Within r2SCAN, the Dy-Pd-Zn compound DyPdZn in #189 is found to have a cell volume V of 173.2 Å³ and a number of formula units Z of 3. Within r2SCAN, TlSe in R-3m is found to have a unit cell volume (hexagonal axes, 12 atoms) of 335.6 Å³. niobium oxide (Nb2O3) in #123 was studied in r2SCAN, where its volume of the conventional unit cell (Z = 2) equals 139.8 Å³. Within PET-OMat-S+D3(BJ) (machine-learned potential), the Ru-Al-Ga compound Ru2Al3Ga in #5 is found to have a conventional cell volume of 164.2 Å³, a number of formula units Z of 2 and a volume per atom of 13.68 Å³. Within r²SCAN+U, hollandite TiO2 in I4/m is found to have a conventional cell volume (Z = 8) of 309.4 Å³ and a volume per atom of 12.89 Å³. terbium nickel carbide (Tb4Ni13C4) in #65 was studied in PBE, where its unit cell volume equals 543.5 Å³, its number of formula units Z equals 2 and its volume per atom equals 12.94 Å³. Within LDA, L10 NiPt is found to have a cell volume V of 25.01 Å³, a number of atoms in the cell of 2 and a volume per atom of 12.50 Å³. the Al-Cu compound AlCu7 in #187 was studied in SevenNet-l3i5 (machine-learned potential), where its unit cell volume (8 atoms) equals 97.14 Å³ and its volume per atom equals 12.14 Å³. Within r2SCAN, cesium palladium lead hydride (Cs4PdPb2H8) in #164 is found to have a cell volume V (15 atoms) of 396.1 Å³. K3Sc(O2)3 in #167 was studied in r2SCAN, where its cell volume (hexagonal axes) equals 1067 Å³ and its number of formula units Z equals 6. Within HSE03, Ir2B3 in P63/mmc is found to have a unit-cell volume of 100.4 Å³ and a number of atoms in the cell of 10. Within PBEsol, CaC2-type BaC2 is found to have a conventional cell volume of 133.4 Å³, a number of formula units Z of 2 and a volume per atom of 22.24 Å³. Sc4BiSb3S4 in #107 was studied in HISS, where its cell volume (Z = 2) equals 544.1 Å³. gold aluminum gallium sulfide (Au2AlGaS4) in #82 was studied in r2SCAN, where its unit cell volume equals 335.7 Å³ and its number of formula units Z equals 2. Within PET-OMAD-S (machine-learned potential), BaPbAsI in Pmm2 is found to have a unit-cell volume (4 atoms) of 193.8 Å³ and a volume per atom of 48.46 Å³. scandium niobium oxide (ScNbO4) in #13 was studied in r2SCAN, where its conventional cell volume (Z = 2) equals 158.0 Å³. Within MACE-MPA-0 (machine-learned potential), SrLaVO4 in I4mm is found to have a cell volume (Z = 2) of 195.0 Å³ and a volume per atom of 13.93 Å³. Ti3O4 in Cmcm was studied in r2SCAN, where its unit cell volume equals 274.7 Å³ and its number of atoms in the cell equals 28. Within r2SCAN, CuP2O6 in #15 is found to have a volume of the unit cell of 407.2 Å³ and a number of formula units Z of 4. Within HSE06, Sc2OS2 in Immm is found to have a unit-cell volume (Z = 2) of 174.7 Å³. zinc blende BP was studied in PBE, where its cell volume V (8 atoms) equals 94.23 Å³. CsBiS2 in R3m was studied in PBEsol, where its volume of the conventional unit cell (hexagonal axes) equals 355.9 Å³ and its number of atoms in the cell equals 12. silver oxide (Ag3O) in #162 was studied in r2SCAN, where its cell volume (Z = 2) equals 122.0 Å³ and its volume per atom equals 15.24 Å³. senarmontite (Sb2O3) was studied in LDA, where its unit cell volume equals 1291 Å³ and its number of formula units Z equals 16. Within r²SCAN+U, La4Ni3O8 in I4/mmm is found to have a unit cell volume of 415.8 Å³ and a number of atoms in the cell of 30. TaWS3Se in P3m1 was studied in LDA, where its unit cell volume (6 atoms) equals 110.4 Å³. NbSi in Pnma was studied in r²SCAN-L, where its volume of the conventional unit cell equals 123.2 Å³, its number of atoms in the cell equals 8 and its volume per atom equals 15.40 Å³. Within r²SCAN+U, CuFeSc2O6 in Pbam is found to have a unit-cell volume (20 atoms) of 219.2 Å³. Within r²SCAN+D4, Ag8SnSe6 in Pmn21 (remark: it relaxed far from the starting structure) is found to have a cell volume V (Z = 2) of 681.9 Å³. Within r2SCAN, MgGeZn2S4 in Pmm2 is found to have a conventional cell volume (Z = 1) of 198.1 Å³. InGaSSe in P3m1 was studied in PET-OMat-S+D3(BJ) (machine-learned potential), where its unit cell volume equals 100.4 Å³ and its number of formula units Z equals 1. Within MACE-MPA-0 (machine-learned potential), GeInSbSe4 in #119 is found to have a cell volume (Z = 2) of 364.0 Å³ and a volume per atom of 26.00 Å³.